| Compound | Symmetry | Method | Result |
|---|---|---|---|
| Y5O4F7 | Aea2 | r²SCAN | n(Y 4d) per atom summed over filled states 1.1; VBM-referenced center of mass of the occupied Y 4d partial DOS -2.98 eV; n(O 2p) per atom summed over filled states 4.9; VBM-referenced center of mass of the occupied O 2p partial DOS -1.34 eV; n(F 2p) per atom summed over filled states 5.6; VBM-referenced center of mass of the occupied F 2p partial DOS -4.04 eV |
| CaAl2SiN4 | Pmn21 | r²SCAN | n(Al 3p) per atom summed over filled states 0.9; VBM-referenced center of mass of the occupied Al 3p partial DOS -3.30 eV; n(Si 3p) per atom summed over filled states 1.1; VBM-referenced center of mass of the occupied Si 3p partial DOS -4.06 eV; n(N 2p) per atom summed over filled states 4.6; VBM-referenced center of mass of the occupied N 2p partial DOS -2.53 eV |
| SrAgZn2Ge (strontium silver zinc germanide) | Imm2 | r²SCAN | n(Ag 4d) per atom summed over filled states 9.8; centroid of the occupied Ag 4d PDOS (EF = 0) -5.09 eV; n(Zn 3d) per atom summed over filled states 10; centroid of the occupied Zn 3d PDOS (EF = 0) -7.40 eV; n(Ge 4s) per atom summed over filled states 1.7; centroid of the occupied Ge 4s PDOS (EF = 0) -8.45 eV |
| Ti2Se3 | R-3 | r²SCAN | n(Ti 3d) per atom summed over filled states 2.8; centroid of the occupied Ti 3d PDOS (EF = 0) -2.73 eV; n(Se 4p) per atom summed over filled states 4.6; centroid of the occupied Se 4p PDOS (EF = 0) -3.85 eV |
| K3Ag2PbCl9 | P-3m1 | r2SCAN+rVV10 | n(K 3p) per atom summed over filled states 6.0; centroid of the occupied K 3p PDOS (EF = 0) -13.17 eV; n(Ag 4d) per atom summed over filled states 9.6; centroid of the occupied Ag 4d PDOS (EF = 0) -3.25 eV; n(Pb 6s) per atom summed over filled states 1.7; centroid of the occupied Pb 6s PDOS (EF = 0) -7.13 eV |
| intermetallic Y2Cu16Zn | R3m | r²SCAN | n(Y 4d) per atom summed over filled states 2.2; centroid of the occupied Y 4d PDOS (EF = 0) -2.83 eV; n(Cu 3d) per atom summed over filled states 9.8; centroid of the occupied Cu 3d PDOS (EF = 0) -3.18 eV; n(Zn 3d) per atom summed over filled states 10; centroid of the occupied Zn 3d PDOS (EF = 0) -7.66 eV |
| intermetallic HfTiCuZn | F-43m | r²SCAN | n(Hf 5d) per atom summed over filled states 3.5; centroid of the occupied Hf 5d PDOS (EF = 0) -2.10 eV; n(Ti 3d) per atom summed over filled states 3.0; centroid of the occupied Ti 3d PDOS (EF = 0) -1.47 eV; n(Cu 3d) per atom summed over filled states 9.6; centroid of the occupied Cu 3d PDOS (EF = 0) -3.33 eV |
| KBaRhF6 (potassium barium rhodium fluoride) | F-43m | r²SCAN | n(F 2p) per atom summed over filled states 5.6; VBM-referenced center of mass of the occupied F 2p partial DOS -4.11 eV |
| Ni8In2As (nickel indium arsenide) | P4/mmm | r²SCAN | n(Ni 3d) per atom summed over filled states 8.9; centroid of the occupied Ni 3d PDOS (EF = 0) -1.66 eV; n(In 5s) per atom summed over filled states 1.3; centroid of the occupied In 5s PDOS (EF = 0) -6.70 eV; n(In 5p) per atom summed over filled states 2.5; centroid of the occupied In 5p PDOS (EF = 0) -3.85 eV |
| L21 Ni2CuSb | - | r²SCAN | n(Sb 5p) per atom summed over filled states 3.8; centroid of the occupied Sb 5p PDOS (EF = 0) -5.20 eV |
| ZrNi15Si4 | P4/mmm | r²SCAN | n(Zr 4d) per atom summed over filled states 3.3; centroid of the occupied Zr 4d PDOS (EF = 0) -3.35 eV; n(Ni 3d) per atom summed over filled states 8.9; centroid of the occupied Ni 3d PDOS (EF = 0) -2.16 eV; n(Si 3p) per atom summed over filled states 3.0; centroid of the occupied Si 3p PDOS (EF = 0) -5.11 eV |
| intermetallic TiRhPd | P63/mmc | r²SCAN | n(Ti 3d) per atom summed over filled states 2.7; centroid of the occupied Ti 3d PDOS (EF = 0) -2.67 eV; n(Rh 4d) per atom summed over filled states 8.4; centroid of the occupied Rh 4d PDOS (EF = 0) -2.98 eV; n(Pd 4d) per atom summed over filled states 9.2; centroid of the occupied Pd 4d PDOS (EF = 0) -3.57 eV |